Calculated properties

BiSr₄AsO in I4mm was studied in r2SCAN+rVV10, where its gap slope with pressure equals -28.5 meV/GPa, its computed gap slope with log volume equals 1.27 eV, its computed least direct gap slope with log volume equals 1.34 eV and its hydrostatic bulk modulus equals 44.5 GPa.

Within r2SCAN+U, VMgSiO₅ in P1 is found to have a gap slope with pressure of -35.7 meV/GPa, a computed gap slope with log volume of 4.12 eV, a computed least direct gap slope with log volume of 4.09 eV, a log moment slope with log volume of 0.31 and a hydrostatic bulk modulus of 116 GPa.

Within r2SCAN+rVV10, C4H12AgNS5 in Cc is found to have a gap slope with pressure of -56.8 meV/GPa, a computed gap slope with log volume of 0.71 eV, a computed least direct gap slope with log volume of 0.73 eV and a hydrostatic bulk modulus of 12.4 GPa.

ZnCaBaP₂ in Cmc2₁ was studied in r2SCAN+rVV10, where its gap slope with pressure equals -38.7 meV/GPa, its computed gap slope with log volume equals 2.04 eV, its computed least direct gap slope with log volume equals 2.12 eV and its hydrostatic bulk modulus equals 52.6 GPa.

Within r2SCAN meta-GGA, WVCu₆Se₈ in F-43m is found to have a gap slope with pressure of -31.1 meV/GPa, a computed gap slope with log volume of 1.17 eV, a log moment slope with log volume of 0.26 and a hydrostatic bulk modulus of 37.6 GPa.

K₃TcO₂C₄N₄ in P-1 was studied in r2SCAN meta-GGA, where its gap slope with pressure equals -17.1 meV/GPa, its computed gap slope with log volume equals 0.33 eV, its computed least direct gap slope with log volume equals 0.33 eV and its hydrostatic bulk modulus equals 19.3 GPa.

CuAgSrSe₂ in C2/m was studied in r2SCAN meta-GGA, where its gap slope with pressure equals 41.9 meV/GPa, its computed gap slope with log volume equals -1.91 eV, its computed least direct gap slope with log volume equals -1.91 eV and its hydrostatic bulk modulus equals 45.5 GPa.

Ba₃TeS₂ in P-3m1 was studied in r2SCAN+rVV10, where its gap slope with pressure equals -52.0 meV/GPa, its computed gap slope with log volume equals 2.13 eV, its computed least direct gap slope with log volume equals 2.09 eV and its hydrostatic bulk modulus equals 41.0 GPa.

Within r2SCAN meta-GGA, BeZnSe₂ in Cm is found to have a gap slope with pressure of 64.5 meV/GPa, a computed gap slope with log volume of -4.59 eV, a computed least direct gap slope with log volume of -4.59 eV and a hydrostatic bulk modulus of 71.2 GPa.

InB₃O₆ in Ibam was studied in r2SCAN meta-GGA, where its gap slope with pressure equals 75.7 meV/GPa, its computed gap slope with log volume equals -11.7 eV, its computed least direct gap slope with log volume equals -12.7 eV and its hydrostatic bulk modulus equals 155 GPa.

MnCa₃O₄ in C2/m was studied in r2SCAN+U, where its gap slope with pressure equals -29.9 meV/GPa, its computed gap slope with log volume equals 3.74 eV, its computed least direct gap slope with log volume equals 3.77 eV, its log moment slope with log volume equals 0.07 and its hydrostatic bulk modulus equals 125 GPa.

Within r2SCAN meta-GGA, BaPtIrO6 in P312 is found to have a gap slope with pressure of -4.3 meV/GPa, a computed gap slope with log volume of 0.41 eV, a log moment slope with log volume of 0.13 and a hydrostatic bulk modulus of 94.6 GPa.

CaMn(HAsO4)2·2H2O in P-1 was studied in r2SCAN+U+rVV10, where its gap slope with pressure equals -18.3 meV/GPa, its computed gap slope with log volume equals 0.87 eV, its computed least direct gap slope with log volume equals 0.87 eV, its log moment slope with log volume equals 0.02 and its hydrostatic bulk modulus equals 47.5 GPa.

Within r2SCAN meta-GGA, RuBaOF₄ in Pbcm is found to have a gap slope with pressure of 9.8 meV/GPa, a computed gap slope with log volume of -0.52 eV, a computed least direct gap slope with log volume of -0.43 eV, a log moment slope with log volume of 0.04 and a hydrostatic bulk modulus of 53.1 GPa.

LaInSe2 in Amm2 was studied in r2SCAN+rVV10, where its gap slope with pressure equals -9.1 meV/GPa, its computed gap slope with log volume equals 0.58 eV, its computed least direct gap slope with log volume equals 0.16 eV and its hydrostatic bulk modulus equals 63.2 GPa.

Y₂(CN₂)₃ (yttrium cyanamide) in C2/m was studied in r2SCAN meta-GGA, where its gap slope with pressure equals -3.4 meV/GPa, its computed gap slope with log volume equals 0.33 eV, its computed least direct gap slope with log volume equals -0.49 eV and its hydrostatic bulk modulus equals 96.4 GPa.

Ac₂SiBr₂ in P-3m1 was studied in r2SCAN+rVV10, where its gap slope with pressure equals -46.4 meV/GPa, its computed gap slope with log volume equals 0.99 eV, its computed least direct gap slope with log volume equals 0.91 eV and its hydrostatic bulk modulus equals 21.3 GPa.

Within r2SCAN meta-GGA, BaTaP₂O₈ in C2/m is found to have a gap slope with pressure of -41.9 meV/GPa, a computed gap slope with log volume of 2.40 eV, a computed least direct gap slope with log volume of 1.69 eV, a log moment slope with log volume of 0.09 and a hydrostatic bulk modulus of 57.4 GPa.

Within r2SCAN+rVV10, C₄H₈GeO₈ in P2₁/c is found to have a gap slope with pressure of -19.2 meV/GPa, a computed gap slope with log volume of 0.45 eV, a computed least direct gap slope with log volume of 0.35 eV and a hydrostatic bulk modulus of 23.4 GPa.

Within r2SCAN meta-GGA, Sn₄Au₄Zr₂Hf in I-42m is found to have a gap slope with pressure of 8.8 meV/GPa, a computed gap slope with log volume of -0.92 eV, a computed least direct gap slope with log volume of -1.13 eV and a hydrostatic bulk modulus of 104 GPa.

In₃ScF₆ in I4/m was studied in r2SCAN meta-GGA, where its gap slope with pressure equals -164 meV/GPa, its computed gap slope with log volume equals 6.30 eV, its computed least direct gap slope with log volume equals 4.73 eV and its hydrostatic bulk modulus equals 38.4 GPa.

Ge₂P₂S₆ in P2₁/c was studied in r2SCAN meta-GGA, where its gap slope with pressure equals -189 meV/GPa, its computed gap slope with log volume equals 3.24 eV, its computed least direct gap slope with log volume equals 3.24 eV and its hydrostatic bulk modulus equals 17.2 GPa.

C₃H₄LiN₇O in P-1 was studied in r2SCAN+rVV10, where its gap slope with pressure equals 10.0 meV/GPa, its computed gap slope with log volume equals -0.24 eV, its computed least direct gap slope with log volume equals 0.18 eV and its hydrostatic bulk modulus equals 23.8 GPa.

Within r2SCAN+rVV10, AlNa₃K₆Sb₄ in P6₃/mmc is found to have a gap slope with pressure of 102 meV/GPa, a computed gap slope with log volume of -2.04 eV, a computed least direct gap slope with log volume of -1.95 eV and a hydrostatic bulk modulus of 20.0 GPa.